Within r2SCAN meta-GGA, NaGeSbO5 in Pna21 is found to have an average electron effective mass of 0.40 m0.
Within r2SCAN meta-GGA, K3Al4(PO4)2F9 in P21/m, no. 11 is found to have an average electron effective mass of 0.54 m0.
Na2LaCeSe4 in P2/m, no. 10 was studied in r2SCAN+rVV10, where its average electron effective mass equals 7.20 m0.
TlLaSe2 in R-3m was studied in r2SCAN+rVV10, where its average electron effective mass equals 1.20 m0.
MgSc2S4 in Pnma was studied in r2SCAN meta-GGA, where its average electron effective mass equals 1.00 m0.
Within r2SCAN+U, Ba2Mn(HPO4)2(H2PO4)2 in P21/c, no. 14 is found to have an average electron effective mass of 0.48 m0.
SnSi3S4Te4 in P1 was studied in LAK, where its average electron effective mass equals 1.04 m0.
K2TeI6 in R-3, no. 148 was studied in HSE12s, where its average electron effective mass equals 0.51 m0.
Within DFT (PBEsol), C5H10N2Te2 in C2/c, no. 15 (remark: doubtful) is found to have an average electron effective mass of 2.27 m0.
Within r2SCAN+SOC, Li2TlAsI6 in R-3, no. 148 is found to have an average electron effective mass of 0.48 m0.
Within r2SCAN meta-GGA, NaZnUN3 in P21/m, no. 11 is found to have an average electron effective mass of 7.50 m0.
Al2AsSb in P3m1, no. 156 was studied in DFT (PBEsol), where its average electron effective mass equals 0.20 m0.
Within r2SCAN+rVV10, C18H11N3O2 in P1 is found to have an average electron effective mass of 2.80 m0.
Within vdW-DF-C09, Pb3CdS4 in Imma, no. 74 is found to have an average electron effective mass of 0.26 m0.
Na2Sr3PuO6 in C2/m, no. 12 was studied in r2SCAN meta-GGA, where its average electron effective mass equals 17.00 m0.
Rb2SmHoTe4 in P2/m, no. 10 was studied in r2SCAN+rVV10, where its average electron effective mass equals 0.51 m0.